Calculated properties

We ran Meep, on r2SCAN on Ti6ON2 (P-31m) and found that its extinction ratio of the wire grid at 365 nm is 30.4 dB and its optical transmission through the wire-grid polarizer (WGP) at 365 nm is 65 %.

We ran Meep, on r2SCAN on N1 W3 (R-3c) and found that its extinction ratio of the wire grid at 365 nm is 42.1 dB and its optical transmission through the wire-grid polarizer (WGP) at 365 nm is 62 %.